Computed values

Calculations on CoMoW<sub>2</sub> in R-3m, #166 with MACE-MPA-0 (machine-learned potential) yield a volume of the unit cell (hexagonal axes) of 179.3 Å³ and a number of formula units Z of 3.

Calculations on FeSiO3 in Pbca with r2SCAN+U yield a cell volume V of 883.2 Å³ and a number of formula units Z of 16.

With DFT-PBE, we obtain for Ge<sub>2</sub>O<sub>8</sub>SiSn in P-1, #2 a conventional cell volume of 119.7 Å³ and a number of formula units Z of 1.

With DFT (r2SCAN), we obtain for CdSeTeZn in R3m, #160 a conventional cell volume (hexagonal axes) of 344.4 Å³ and a number of formula units Z of 3.

With DFT (LDA), we obtain for PbMg3SSe3 in Pmm2 a cell volume (8 atoms) of 218.0 Å³.

With optPBE-vdW, we obtain for CSe<sub>2</sub> in P4<sub>2</sub>/mnm, #136 a cell volume of 196.8 Å³ and a number of atoms in the cell of 6.

With r2SCAN+rVV10, we obtain for Ba6SbB3S12 in P21/c a volume of the conventional unit cell (Z = 4) of 2238 Å³.

Calculations on Fe<sub>4</sub>HfMn in F-43m, #216 with DFT (r2SCAN) yield a unit cell volume of 321.1 Å³ and a number of formula units Z of 4.

With r2SCAN+rVV10, we obtain for BNb<sub>2</sub>Pt<sub>6</sub> in I4/mcm, #140 a volume of the conventional unit cell (Z = 4) of 545.8 Å³.

With DFT (r2SCAN), we obtain for Ga<sub>3</sub>Si<sub>6</sub>Tc<sub>5</sub>Zn in C2, #5 a unit cell volume (60 atoms) of 796.2 Å³ and a volume per atom of 13.27 Å³.

With DFT (r2SCAN), we obtain for GePdSe in P2<sub>1</sub>/c, #14 a cell volume V of 232.1 Å³ and a number of formula units Z of 4.

With PET-OMat-S (machine-learned potential), we obtain for Br<sub>3</sub>Rb<sub>2</sub>Tl in Immm, #71 a volume of the conventional unit cell of 499.8 Å³, a number of atoms in the cell of 12 and a volume per atom of 41.65 Å³.

With DFT (r2SCAN), we obtain for C<sub>4</sub>HfTaV<sub>2</sub> in C2/m, #12 a cell volume V of 165.7 Å³, a number of atoms in the cell of 16 and a volume per atom of 10.36 Å³.

Calculations on HgMgSe<sub>4</sub>Zn<sub>2</sub> in Aem2, #39 with DFT-PBEsol yield a conventional cell volume of 793.8 Å³, a number of formula units Z of 4 and a volume per atom of 24.81 Å³.

With PET-OMAD-S (machine-learned potential), we obtain for Ge<sub>3</sub>SiSn<sub>2</sub> in P3m1, #156 a unit cell volume (12 atoms) of 312.2 Å³.

Calculations on Si<sub>4</sub>TiZr in F222, #22 with DFT-PBE yield a unit cell volume of 371.8 Å³ and a number of formula units Z of 4.

Calculations on TiMo in C2/m with DFT-PBEsol yield a unit cell volume of 125.8 Å³, a number of formula units Z of 4 and a volume per atom of 15.72 Å³.

Calculations on AsBe<sub>8</sub>Cd<sub>8</sub>P<sub>31</sub>Sn<sub>16</sub> in P1, #1 with r2SCANh yield a unit-cell volume of 1438 Å³ and a number of formula units Z of 1.

Calculations on BNb<sub>2</sub>Ru<sub>6</sub> in Fm-3m, #225 with SevenNet-0 (machine-learned potential) yield a volume of the conventional unit cell (Z = 4) of 507.0 Å³.

With DFT (r2SCAN), we obtain for ThIrZn in P-62m a volume of the conventional unit cell (9 atoms) of 184.0 Å³ and a volume per atom of 20.44 Å³.

Calculations on CaO<sub>6</sub>Re<sub>2</sub> in Pmc2<sub>1</sub>, #26 with DFT (r2SCAN) yield a cell volume of 216.0 Å³, a number of formula units Z of 2 and a volume per atom of 12.00 Å³.

Calculations on Au<sub>3</sub>Mg<sub>2</sub>PdZn<sub>10</sub> in Cm, #8 with DFT (r2SCAN) yield a unit cell volume (32 atoms) of 505.6 Å³.

With DFT (r2SCAN), we obtain for La2CuAg in Pmn21 a volume of the conventional unit cell of 214.6 Å³ and a number of atoms in the cell of 8.

Calculations on C<sub>8</sub>H<sub>21</sub>NO<sub>4</sub>Te in P-1, #2 with SevenNet-l3i5+D3(BJ) (machine-learned potential) yield a unit cell volume (70 atoms) of 585.1 Å³.